Simulation summary

MoS2Se2W in Cm, No. 8, isolated sheet, 1L by PBE+D3(BJ) → cleavage energy 0.54 J m⁻²
CdI2-type Cl2Fe, isolated sheet, 1L by rev-vdW-DF2 → cleavage energy 0.24 J m⁻²
O4WZn in C2/c, No. 15, isolated sheet, 1L by r2SCAN+rVV10 → cleavage energy 0.43 J m⁻²
α-PtO2 in P-3m1, sheet, 1 layer by PBE+D3(BJ) → cleavage energy 0.47 J m⁻²
BAs in P63/mmc, sheet, 1 layer by rev-vdW-DF2 → cleavage energy 0.32 J m⁻²
HfSe3SnTe in Cm, No. 8, isolated sheet, 1L by PBE+D3(BJ) → cleavage energy 0.37 J m⁻²
SnGeSe2 in Pmc21, sheet, 2 layers by rev-vdW-DF2 → cleavage energy 0.54 J m⁻²
2H-S2Ta, isolated sheet, N = 2 layers by DFT (LDA) → cleavage energy 0.28 J m⁻²
3R-InSe, isolated sheet, N = 2 layers by PBE+D3(BJ) → cleavage energy 0.32 J m⁻²
BiSbTe3 in C2/m, No. 12, isolated sheet, N = 2 layers by PBE+D3(BJ) → cleavage energy 0.46 J m⁻²
Janus PtSSe in P3m1, sheet, 2 layers by PBE+D3(BJ) → cleavage energy 0.71 J m⁻²
CdH2O2 in P-3m1, No. 164, isolated sheet, N = 2 layers by PBEsol+D3(BJ) → cleavage energy 1.00 J m⁻²
O4PdW in Cmmm, No. 65, isolated sheet, N = 2 layers by rev-vdW-DF2 → cleavage energy 0.34 J m⁻²
S3SeW2 in Pmc21, No. 26, isolated sheet, N = 2 layers by PBE+D3(BJ) → cleavage energy 0.59 J m⁻²
TaSnSe4 in P2/m, sheet, 1 layer by r2SCAN+rVV10 → cleavage energy 0.31 J m⁻²
AsFe2PSe6 in Cm, No. 8, isolated sheet, 1L by rev-vdW-DF2 → cleavage energy 0.36 J m⁻²
NbS2Se2Ta in C2/m, No. 12, isolated sheet, N = 2 layers by PBE+D3(BJ) → cleavage energy 0.54 J m⁻²
Si2CO2 in I-4m2, sheet, 3 layers by PBE+D3(BJ) → cleavage energy 0.39 J m⁻²
InSbSe3 in R3m, sheet, 2 layers by PBE+D4 → cleavage energy 0.41 J m⁻²
Ge2SeTe in Pmc21, No. 26, isolated sheet, 1L by rev-vdW-DF2 → cleavage energy 0.43 J m⁻²
PTe3Zn in C2/m, No. 12, isolated sheet, N = 2 layers by PET-OMat-S+D3(BJ) (machine-learned potential) → cleavage energy 0.34 J m⁻²
MoO6W in Amm2, No. 38, isolated sheet, N = 2 layers by rev-vdW-DF2 → cleavage energy 0.30 J m⁻²
HfSe6Sn2 in C2/m, No. 12, isolated sheet, 1L by PET-OMat-S+D3(BJ) (machine-learned potential) → cleavage energy 0.36 J m⁻²
BrClN2Ti2 in Pmm2, No. 25, isolated sheet, N = 2 layers by PBE+D3(BJ) → cleavage energy 0.30 J m⁻²